{"compound": "TlSrCuCl₄", "space_group": "P2₁/m", "method": "r²SCAN+rVV10", "ΔE_hull [meV atom⁻¹]": 40, "atomization energy per atom [eV atom⁻¹]": 3.71, "volumetric mass density [g/cm3]": 4.59, "spin-orbit-corrected formation energy per atom [eV atom⁻¹]": -1.730}
{"compound": "ZnNpF₆·3H₂O", "space_group": "C2/c", "method": "r²SCAN+U", "ΔE_hull [meV atom⁻¹]": 0.0, "volumetric mass density [g/cm3]": 4.72}
{"compound": "Zn₂CoCl₆", "space_group": "C2/c", "method": "r²SCAN+U+rVV10", "ΔE_hull [meV atom⁻¹]": 39, "volumetric mass density [g/cm3]": 3.03}
{"compound": "tolbachite (CuCl₂)", "lab value": "density = 3.39 g/cm³ (293 to 298 K)", "method": "r²SCAN+U+rVV10", "ΔE_hull [meV atom⁻¹]": 0.0, "volumetric mass density [g/cm3]": 3.52}